{"compound": "C14H18Br2N2", "space_group": "P1", "method": "r2SCAN + SOC", "valence spin splitting [meV]": 85, "conduction spin splitting [meV]": 0.00}
{"compound": "ZrTe2Br5", "space_group": "C2/m", "method": "r2SCAN + SOC", "valence spin splitting [meV]": 0.00, "valence spin splitting coefficient α [eV Å]": 0.00, "conduction spin splitting [meV]": 0.00, "conduction spin splitting coefficient α [eV Å]": 0.00}
{"compound": "Ra3Bi2O6", "space_group": "I4/mmm", "method": "r2SCAN + SOC", "valence spin splitting [meV]": 0.00, "valence spin splitting coefficient α [eV Å]": 0.00, "conduction spin splitting [meV]": 0.00, "conduction spin splitting coefficient α [eV Å]": 0.00}
{"compound": "MgAl2Te2Se2", "space_group": "P1", "method": "r2SCAN + SOC", "valence spin splitting [meV]": 36, "conduction spin splitting [meV]": 3}
{"compound": "C4H11ClSi", "space_group": "Pna21", "method": "r2SCAN + SOC", "valence spin splitting [meV]": 0.00, "conduction spin splitting [meV]": 0.00}
{"compound": "SrAl2SiO6", "space_group": "C2/c", "method": "r2SCAN + SOC", "valence spin splitting [meV]": 0.00, "valence spin splitting coefficient α [eV Å]": 0.00, "conduction spin splitting [meV]": 0.00, "conduction spin splitting coefficient α [eV Å]": 0.00}
{"compound": "K2PbF6", "space_group": "P-3m1", "method": "r2SCAN + SOC", "valence spin splitting [meV]": 0.00, "valence spin splitting coefficient α [eV Å]": 0.00, "conduction spin splitting [meV]": 0.00, "conduction spin splitting coefficient α [eV Å]": 0.00}
{"compound": "PbLu2Se4", "space_group": "Pnma", "method": "r2SCAN + SOC", "valence spin splitting [meV]": 0.00, "valence spin splitting coefficient α [eV Å]": 0.00, "conduction spin splitting [meV]": 0.00, "conduction spin splitting coefficient α [eV Å]": 0.00}
{"compound": "C10H10N4", "space_group": "P-1", "method": "r2SCAN + SOC", "valence spin splitting [meV]": 0.00, "valence spin splitting coefficient α [eV Å]": 0.00, "conduction spin splitting [meV]": 0.00, "conduction spin splitting coefficient α [eV Å]": 0.00}
{"compound": "SnO", "space_group": "Pbcm", "method": "r2SCAN + SOC", "valence spin splitting [meV]": 0.00, "valence spin splitting coefficient α [eV Å]": 0.00, "conduction spin splitting [meV]": 0.00, "conduction spin splitting coefficient α [eV Å]": 0.00}
{"compound": "Zr2Ir2BiSb", "space_group": "Pm", "method": "r2SCAN + SOC", "valence spin splitting [meV]": 0.00, "conduction spin splitting [meV]": 0.00}
{"compound": "NaAg(CN)2", "space_group": "C2/c", "method": "r2SCAN + SOC", "valence spin splitting [meV]": 0.00, "valence spin splitting coefficient α [eV Å]": 0.00, "conduction spin splitting [meV]": 0.00, "conduction spin splitting coefficient α [eV Å]": 0.00}
{"compound": "Sr4RhBr5", "space_group": "C2/m", "method": "r2SCAN + SOC", "valence spin splitting [meV]": 0.00, "valence spin splitting coefficient α [eV Å]": 0.00, "conduction spin splitting [meV]": 0.00, "conduction spin splitting coefficient α [eV Å]": 0.00}
{"compound": "C19H20O4", "space_group": "P1", "method": "r2SCAN + SOC", "valence spin splitting [meV]": 0.00, "conduction spin splitting [meV]": 0.00}
{"compound": "NbOF3", "space_group": "Aem2", "method": "r2SCAN + SOC", "valence spin splitting [meV]": 0.00, "conduction spin splitting [meV]": 0.00, "conduction spin splitting coefficient α [eV Å]": 0.11}
{"compound": "C4H10Cl4HfSe2", "space_group": "P21", "method": "r2SCAN + SOC", "valence spin splitting [meV]": 1, "conduction spin splitting [meV]": 22, "conduction spin splitting coefficient α [eV Å]": 0.13}